We ran r²SCAN on CaCuAs [P63/mmc] and found that its unit-cell volume is 119.4 Å³ and its number of atoms in the cell is 6. When GaFe3O6 [Ima2, No. 46] is calculated with r²SCAN+U, the unit-cell volume (Z = 8) is 872.0 Å³ and the volume per atom is 10.90 Å³. We ran rSCAN on Ni6GeSi2 [P-6] (remark: doubtful: it relaxed to a cell whose proportions differ from the given one's by over 8%) and found that its unit-cell volume is 100.9 Å³, its number of formula units Z is 1 and its volume per atom is 11.22 Å³. We ran MACE-MPA-0+D3(BJ) (machine-learned potential) on Li3SbTe4 [P-43m, No. 215] and found that its unit-cell volume is 234.9 Å³ and its number of atoms in the cell is 8. When BiLaO2Te [I4mm, No. 107] is calculated with HSE06, the unit-cell volume is 211.0 Å³ and the number of formula units Z is 2. When Nb2La2CaBa3O12 [Pm, No. 6] is calculated with HSE06, the unit-cell volume is 311.5 Å³ and the number of formula units Z is 1. We ran PBEsol on Al2Mn [P4/mmm, No. 123] and found that its unit-cell volume (3 atoms) is 46.76 Å³ and its volume per atom is 15.59 Å³. We ran PET-OMAD-S (machine-learned potential) on Pt6SnZr [Fm-3m, No. 225] and found that its unit-cell volume is 511.6 Å³ and its number of formula units Z is 4.